Simulation summary

With r2SCAN, we obtain for NiCu3Be4 [I4/mmm] a cell volume (Z = 2) of 149.4 Å³.